How well do first-principles methods describe trigonal LiNbO3?

C12. In the lab it is 53 GPa (single crystal, constant field). Calculations give 61 GPa with HSE06 hybrid DFT, 62.2 GPa with vdW-DF2, 55.62 GPa with PET-MAD-S 1.6 (machine-learned potential), 65.8 GPa with r2SCAN+D3, 58.05 GPa with DFT (PBE), 66.1 GPa with PBE+D3, 61 GPa with PBE0, 65.27 GPa with DFT-LDA, 55.8 GPa with BLYP, 63.3 GPa with r2SCAN0, 66 GPa with r2SCAN+rVV10, 62.1 GPa with rev-vdW-DF2, 61.9 GPa with r2SCAN meta-GGA and 62.38 GPa with MACE-MPA-0+D3(BJ) (machine-learned potential).

C44. Measurements give 60 GPa (single crystal). Calculations give 59.1 GPa with r2SCAN meta-GGA, 55.6 GPa with HSE06 hybrid DFT, 60.9 GPa with r2SCANh, 61.45 GPa with DFT (PBEsol), 56.3 GPa with PBE+D3, 43.03 GPa with CHGNet 0.3.0 (machine-learned potential), 65.4 GPa with r2SCAN0, 45.73 GPa with DFT (PBE), 69 GPa with HSE06+D3, 52.6 GPa with AM05, 53.68 GPa with PET-MAD-S 1.6 (machine-learned potential), 56 GPa with PBE0, 73 GPa with DFT-LDA and 63.9 GPa with r2SCAN+rVV10.

Entropy at 300 K. Measurements give 85.4 J/(mol K) (standard entropy, hexagonal, 298 K). Calculations give 88.85 J/(K mol LiNbO3) with PET-OMAD-S (machine-learned potential) and 87.35 J/(K mol LiNbO3) with DFT (PBEsol).